Computed values

MgZnSi (magnesium zinc silicide) (F$\bar{4}$3m) | RPA@r2SCAN | alloy formation enthalpy from the Fm$\bar{3}$m parent compounds Mg$_2$Si and Zn$_2$Si 2.246 meV/atom